Computed values

We ran r2SCAN on Ba2Ge5O18Si3 (space group P-6) (remark: signs depend on the cell's orientation) and found that its piezoelectric coefficient d11 is 0.5 pC/N and its piezoelectric coefficient d22 is 0.0 pC/N.

We ran SevenNet-l3i5 (machine-learned potential) on CdO3Sn (space group R32) and found that its shear modulus (VRH average) is 42.61 GPa, its Hill Young's modulus EH is 115.9 GPa, its elastic constant C11 is 213.7 GPa, its elastic constant C12 is 134.5 GPa, its elastic constant C13 is 91.62 GPa and its elastic constant C33 is 192.4 GPa.

We ran r²SCAN+U on CoF6FeNa (space group P-31c) and found that its n(Co 3d) per atom summed over filled states is 7.1, its band center ε_3d − E_VBM of occupied Co states is -2.03 eV, its n(Fe 3d) per atom summed over filled states is 5.5, its band center ε_3d − E_VBM of occupied Fe states is -6.52 eV, its n(F 2p) per atom summed over filled states is 5.7 and its band center ε_2p − E_VBM of occupied F states is -3.70 eV.

When Cs3O3SeV (space group P2_1/m) is calculated with r²SCAN+rVV10, the avg. Bader charge (Cs) is 0.83 e, the avg. Bader charge (V) is 2.06 e, the avg. Bader charge (O) is -1.13 e and the avg. Bader charge (Se) is -1.17 e.

We ran r2SCAN on C2Cl9La5 (space group P-1) and found that its electron effective mass at 15° from the c axis is 1.5 m₀, its electron effective mass me* at 13° from a is 2.8 m₀ and its electron effective mass at 15° from the normal to the ac plane is 4.0 m₀.

When C13H14CoN2O8S2 (space group P-1) is calculated with r²SCAN+rVV10, the net spin moment is 0.07 μ_B/atom.

We ran r2SCAN on AuCuGa2Se4 (space group I-42m) and found that its K/G is 3.16, its speed of longitudinal sound waves is 3.84 km s⁻¹, its transverse speed of sound is 1.81 km s⁻¹, its mean sound velocity vm is 2.04 km s⁻¹, its θD is 213 K and its amorphous limit of the lattice thermal conductivity is 0.51 W/mK.

We ran r2SCAN on CaCuIn3 (space group Pnma) and found that its atomic volume is 23.0 Å^3/atom.

When an Al-on-Y antisite defect in AlO6Y3 (space group Cmc2_1) (at (0.19, 0.39, 0.04) on the 8b Wyckoff position) is calculated with r²SCAN with HSE06 band edges (remark: further charges may be stable), the zero-phonon line for electron capture in charge state +2 is 5.13 eV, the reorganisation energy λ for electron capture by a centre of charge +2 is 3.91 eV, the mean energy of the phonons coupled to electron capture by a center of charge +2 is 74 meV, the lower bound on the HR factor for electron capture at charge +2 is 53.0 and the classical electron capture barrier ΔEb (initial charge +2) is 0.10 eV.

When the (10-11) surface of Sr3RuO6 (space group R-3) (ending in SrO over O and, on the other side, ending in O over Sr) is calculated with r2SCAN, the average surface energy is 0.84 J m⁻² and the mean tensile surface stress τ (in-plane average) is -0.1 N/m.

We ran r2SCAN on ZrPtIn (space group P-62c) and found that its In quadrupolar coupling magnitude is 123 MHz and its highest nuclear quadrupole resonance frequency of indium is 20.1 MHz.

When Ti0.8Sc0.2O1.63N0.18/Si3Ge is calculated with dielectric-dependent PBE0 (remark: a learned potential made the glass; this method failed its lab check), the calculated band-gap energy of the gate insulator is 4.063 eV.

We ran r²SCAN with HSE06 band edges on an In vacancy in AlCu2InSe4 (space group I-4) (at the defect's most favorable μ limit) (remark: further charges may be stable) and found that its formation energy at the VBM for charge state 0 is 2.50 eV and its formation energy at the VBM for charge state -3 is 4.33 eV.

We ran r2SCAN on Ge5SeSnTe5 (space group Cm) and found that its minimum first-shell distance around Sn is 2.820 Å and its longest Sn–neighbour distance in the first coordination sphere is 3.380 Å.

When AsMn2PSr (space group I4mm) is calculated with r²SCAN+SOC, the anisotropy constant K is 0.45 MJ/m³ and the MCA energy is 0.15 meV per magnetic atom.

When CsRbAu2Te2Se4 (space group C2) (+1% uniaxial strain along [100]) is calculated with HISS, the calculated smallest direct gap is 2.291 eV.

We ran r2SCAN on Ca3Ti3Cu4 (space group Imma) and found that its calculated bandgap is 0.00 eV.

When La3Y2Sc (space group Cmmm) is calculated with r2SCAN, the dNN(La–Sc) is 3.35 Å and the dNN(La–Y) is 3.55 Å.

We ran r²SCAN+rVV10 on the (310) surface of Sr5TeSe4 (space group I4/m) (ending in Sr over Sr3TeSe4) and found that its mean of the two principal surface stresses (tension positive) is 0.8 N/m.

When GeSi2Se6 (space group Ibam) is calculated with r2SCAN, the ε_elec from r2SCAN is 5.13.

When HfSSe (space group P2_1/m) (at T = 600 K) is calculated with r²SCAN+rVV10, the cubic anharmonic force as a percentage of the harmonic force at classical thermal displacements is 24, the percentage contribution of four-phonon processes to the scattering of heat-carrying phonons is 13 and the percent of lattice heat conduction due to interband phonon tunneling is 3.

When a (100) slab of Au3Pd4Sn (space group I4/mmm) (slab thickness = 6.3 Å) is calculated with r2SCAN, the calculated bandgap is 0.00 eV.

We ran r²SCAN+rVV10 with HSE06 band edges on a Zn vacancy in ordered Mg0.75Zn0.25Te (space group P-43m) and found that its emission bandwidth at 300 K for electron capture by a center of charge -1 is 0.36 eV.

We ran r2SCAN on ordered SnS0.25Te0.75 (space group R-3m) (uniaxial strain ∥ [11-20]: +2%) and found that its E(ε) − E(0) is 1.737 meV per atom and its uniaxial stress σ (positive in tension) is 0.962 GPa.